Computed values

formula	space group	method	result
GaSn2	C2/m	DFT (PBEsol)	cell volume V 143.1 Å³; number of atoms in the cell 6; volume per atom 23.84 Å³
Cs2AgGaBr6	I-42m	HSEsol	cell volume V 812.6 Å³; number of formula units Z 2
Ge2Ni3Pt3Si	Pm	DFT (PBEsol)	cell volume V (9 atoms) 119.3 Å³
OSTi	Cmmm	DFT (PBEsol)	cell volume V (12 atoms) 168.0 Å³
Li2Fe3NbO8	Cc	PBE+U	cell volume V 607.0 Å³; number of atoms in the cell 56; volume per atom 10.84 Å³
Au3InSb	Pmmn	DFT (PBEsol)	cell volume V 207.3 Å³; number of formula units Z 2
Ir5Ti	Cmmm	r2SCAN meta-GGA	cell volume V 171.3 Å³; number of atoms in the cell 12
AgAuPt8	P2/m	r²SCAN+SOC	cell volume V (Z = 1) 156.3 Å³; volume per atom 15.63 Å³